Simulation summary

DFT-LDA predicts that body-centered cubic niobium has a unit-cell volume of 34.73 Å³ and a number of atoms in the cell of 2.

r2SCAN meta-GGA gives CaAl₂Si₃O₁₀ (space group Cc) a unit cell volume of 913.3 Å³ and a number of formula units Z of 4.

r2SCAN meta-GGA predicts that LuNi (space group Pnma) has a cell volume (Z = 4) of 148.2 Å³.

PET-OMat-S (machine-learned potential) predicts that GdInAl₂ (space group P4/mmm) has a volume of the conventional unit cell (4 atoms) of 86.61 Å³ and a volume per atom of 21.65 Å³.

PET-OMAD-S (machine-learned potential) predicts that MgAgP (space group P4/nmm) has a conventional cell volume (Z = 2) of 103.6 Å³.

DFT (PBEsol) gives Al₃PAsSb (space group C222₁) a volume of the unit cell of 574.2 Å³ and a number of formula units Z of 4.

r2SCAN meta-GGA gives Hf4C3N (space group R-3m) a cell volume (hexagonal axes, Z = 3) of 295.2 Å³.

r2SCAN meta-GGA gives Ag₃AuTe₂ (space group R32) a unit cell volume (hexagonal axes, 18 atoms) of 524.1 Å³.

r²SCAN+rVV10 gives AuNbSe₄ (space group C2/m) a conventional cell volume (24 atoms) of 522.0 Å³.

r²SCAN+rVV10 gives FrGeCl₃ (space group Cmc2₁) a cell volume V (20 atoms) of 629.0 Å³ and a volume per atom of 31.45 Å³.

MACE-MPA-0 (machine-learned potential) gives lithium tellurate (space group Cmcm) a conventional cell volume (Z = 4) of 343.8 Å³ and a volume per atom of 12.28 Å³.

DFT (PBEsol) predicts that SnGe₈Si₃ (space group P3m1) has a cell volume (12 atoms) of 275.0 Å³.

DFT (PBEsol) predicts that GaIn₂Sb₃ (space group Cmcm) has a volume of the conventional unit cell (Z = 4) of 740.1 Å³.

DFT (PBEsol) predicts that Hg4Sn3PbS4 (space group P3m1) has a cell volume (12 atoms) of 303.9 Å³.

DFT (PBEsol) predicts that bismuth(III) oxide (space group Pbcn) has a unit cell volume of 344.0 Å³, a number of formula units Z of 4 and a volume per atom of 17.20 Å³.

r²SCAN+D3(BJ) predicts that Ce₆Ge₃Br₄Cl₂ (space group C2/m) has a unit cell volume of 913.4 Å³ and a number of atoms in the cell of 30.

DFT (PBE) predicts that CsCl-type CaCd has a unit cell volume (2 atoms) of 56.91 Å³.

r²SCAN+U gives Cu₂PdF₈ (space group P2₁/c) a cell volume of 272.8 Å³ and a number of atoms in the cell of 22.

WC gives LiRhSc₂ (space group Fm3̄m) a unit cell volume of 274.6 Å³ and a number of formula units Z of 4.

Hartree-Fock+SOC predicts that magnesium orthostannate (space group C2/m) has a unit cell volume (14 atoms) of 172.6 Å³.

r²SCAN+rVV10 predicts that tungsten(VI) oxide (space group R3c) has a unit cell volume (hexagonal axes, 24 atoms) of 309.4 Å³.

r2SCAN meta-GGA predicts that tungsten phosphide (space group P6₃mc) has a volume of the unit cell (Z = 2) of 65.50 Å³ and a volume per atom of 16.38 Å³.

r2SCAN meta-GGA predicts that platinum pernitride (space group Pa3̄) has a volume of the unit cell of 112.0 Å³, a number of atoms in the cell of 12 and a volume per atom of 9.330 Å³.

DFT (PBEsol) gives YLuF₂Cl₄ (space group C2) a unit cell volume of 312.8 Å³ and a number of atoms in the cell of 16.

DFT (PBEsol) gives ScAl₇N₈ (space group Cm) a cell volume of 348.1 Å³ and a number of formula units Z of 2.

DFT (PBEsol) gives CaS2 (space group Cmcm) a unit-cell volume of 280.2 Å³, a number of atoms in the cell of 12 and a volume per atom of 23.35 Å³.

DFT (PBEsol) predicts that ScAuO2 (space group P63/mmc) has a volume of the unit cell (Z = 2) of 108.4 Å³.

r2SCAN meta-GGA predicts that ordered BeGa₀.₅Al₁.₅O₄ (space group P2₁/c) has a volume of the unit cell (28 atoms) of 233.8 Å³ and a volume per atom of 8.350 Å³.

optB88-vdW gives PtCl₂Br₂ (space group P2/m) a cell volume of 122.8 Å³ and a number of atoms in the cell of 5.

r²SCAN+rVV10 gives K₃Li₃MgBr₈ (space group R3̄m) a volume of the conventional unit cell (hexagonal axes) of 1251 Å³, a number of formula units Z of 3 and a volume per atom of 27.81 Å³.

r2SCAN meta-GGA gives Y₄NiGe₈ (space group Pmm2) a unit cell volume (13 atoms) of 263.2 Å³.

r2SCAN meta-GGA gives W₂Mo₂Ru₁₀AgIr (space group Imm2) a volume of the unit cell of 454.2 Å³, a number of atoms in the cell of 32 and a volume per atom of 14.19 Å³.